Calculated properties

Y2MoRu3 (R-3m); r2SCAN; plasma frequency: 4.68 eV; rms Fermi velocity: 4.83 ×10⁵ m/s; resistivity times mean free path: 11.8 ×10⁻¹⁶ Ω m²; lowest plasma frequency: 4.32 eV; highest plasma frequency: 5.32 eV; resistivity times mean free path along best axis: 9.75 ×10⁻¹⁶ Ω m²
Ta3AsTe3 (P63/m); r2SCAN; plasma frequency: 1.74 eV; rms Fermi velocity: 3.47 ×10⁵ m/s; resistivity times mean free path: 57.9 ×10⁻¹⁶ Ω m²; lowest plasma frequency: 1.42 eV; highest plasma frequency: 2.25 eV; resistivity times mean free path along best axis: 34.5 ×10⁻¹⁶ Ω m²